compound; space group; system; theory; remark; surface energy [J/m^2]
δ-Pd2Al3; -; (11-20) surface plane, thickness t = 6.3 Å; EAM (force field); -; 0.98
ordered Cd0.2Zn0.8S0.4Te0.6; R3m, no. 160; (11-20) surface plane, thickness t = 8.3 Å; PBEsol+D3(BJ); doubtful: it includes the strain energy of another functional's geometry; 0.58
FeCo5; P-62m, no. 189; (10-10) surface plane, thickness t = 7.4 Å; DFT-PBEsol; -; 2.86
Ba2ZnO2F2; I4/mmm; (110) surface, ending in half a plane of O over Ba2ZnF2; DFT-r2SCAN; -; 0.67
YInSe2; R3m, no. 160; (11-20) surface plane, thickness t = 6.1 Å; DFT (LDA); doubtful: it includes the strain energy of another functional's geometry; 0.69
VMn2Co3Ge3; Amm2, no. 38; (120) surface plane; DFT-r2SCAN; -; 1.63
Rb4BeP2; R-3m, no. 166; (11-20) surface plane, thickness t = 11.5 Å; DFT-r2SCAN; -; 0.31
Ca5CuSi3; P63/mcm, no. 193; (10-12) surface plane; DFT-r2SCAN; perhaps lowered by a distortion; 0.41
Hf3CuBe2Ge3; P-62m, no. 189; (10-10) surface plane; DFT-r2SCAN; -; 2.01
Zr5Ir3; P63/mcm; (0001) surface; DFT-r2SCAN; -; 1.70
CsNa2F3; Immm, no. 71; (010) surface plane, thickness t = 4.6 Å; SOGGA; doubtful: it includes the strain energy of another functional's geometry; 0.27
ThSn2; Cmcm, no. 63; (021) surface plane; r2SCAN+rVV10; -; 1.08
BiRe2O6; C2/c, no. 15; (100) surface plane; DFT-r2SCAN; -; 0.97
In13P11S3; Cc, no. 9; (010) surface plane; r2SCAN+rVV10; -; 0.65
Cr5B6; Cmmm, no. 65; (081) surface plane; DFT-r2SCAN; -; 2.75
Mn5B6; Cmmm; (131) surface; DFT-r2SCAN; -; 2.28
TaGeSi; P3212, no. 153; (11-21) surface plane; DFT-r2SCAN; -; 1.72
Zn2Fe3CrO8; R-3m, no. 166; (01-15) surface plane; r2SCAN+U; -; 1.53
BeS; Pc; (011) surface; DFT-r2SCAN; -; 0.69
strontium orthoborate; R-3c, no. 167; (0001) surface plane; DFT-r2SCAN; -; 0.60
pilsenite (Bi4Te3); -; (0001) surface plane; r2SCAN+rVV10; -; 0.22
sulfur(VI) oxide; P21/c, no. 14; (10-1) surface plane, terminated by 2 O over S; r2SCAN+rVV10; -; 0.26
RuP3O9; P-1, no. 2; (01-1) surface plane, terminated by O over P; DFT-r2SCAN; -; 0.81
ordered In0.6Ga0.4P0.2As0.8; Cm, no. 8; (010) surface plane, thickness t = 8.3 Å; SevenNet-l3i5 (machine-learned potential); -; 0.49
Ti2CrGa5; P4/mmm, no. 123; (100) surface plane; DFT-r2SCAN; -; 1.34
Ag3Ge2Si3P6; I-43m, no. 217; (332) surface plane; DFT-r2SCAN; may be polar; 1.06
monochlorogermane; Cmc21, no. 36; (111) surface plane; r2SCAN+rVV10; -; 0.15
CaCu2O3; Pmmn, no. 59; (100) surface plane, thickness t = 4.1 Å; DFT-r2SCAN; -; 0.92
Ta5GaSn2; I4/mcm, no. 140; (111) surface plane; DFT-r2SCAN; perhaps lowered by a distortion; 2.03
ErAuGe; P63mc, no. 186; (10-12) surface plane; DFT-r2SCAN; -; 1.19
Rb2PdH4; I4/mmm, no. 139; (100) surface plane, thickness t = 12.0 Å; r2SCAN+rVV10; doubtful: it includes the strain energy of another functional's geometry; 0.28
Y2CrO6; C2/c, no. 15; (20-1) surface plane, terminated by 2 O over O; DFT-r2SCAN; -; 0.68